First-principles data

Within r²SCAN+rVV10, Ga4SnSe7 (Pc) is found to have a compression modulus of 33 GPa. Within PBEsol, ordered In0.8Al0.2N (R3m) is found to have a compression modulus of 145 GPa. Within r²SCAN, Li3Sc5Co4 (P4/mmm) is found to have a compression modulus of 41 GPa. C11H6AgNO4 (P-1) was studied in r²SCAN+rVV10, where its compression modulus equals 22 GPa. Hf2Ta3Rh (R-3m) was studied in SevenNet-l3i5 (machine-learned potential), where its compression modulus equals 160 GPa. Within r²SCAN, La3Ag4Au2 (C2/m) is found to have a compression modulus of 66 GPa. Within r²SCAN+rVV10, Cs3MgCl5 (I4/mcm) is found to have a compression modulus of 16 GPa. Within PBEsol, Cd3Pt4Al (I4/mmm) is found to have a compression modulus of 177 GPa. Au4Al3 (I4/mmm) was studied in r²SCAN, where its compression modulus equals 124 GPa. Within r²SCAN, YScZnIn (F-43m) is found to have a compression modulus of 70 GPa. Sr2Ir3Al9 (Cmcm) was studied in r²SCAN, where its compression modulus equals 111 GPa. Within r²SCAN+rVV10, K2Pd3Se4 (Fddd) is found to have a compression modulus of 28 GPa. tetragonal silicon(IV) sulfide was studied in PBEsol, where its compression modulus equals 27 GPa. Within r²SCAN, Y6MnBi2 (P-62m) is found to have a compression modulus of 55 GPa. AgCuAl2O4 (P-6m2) was studied in PBEsol, where its compression modulus equals 176 GPa. Within SevenNet-0+D3(BJ) (machine-learned potential), ferroelectric lithium metaniobate (R3c) is found to have a compression modulus of 104 GPa. As measured, it has a bulk modulus of 112 GPa.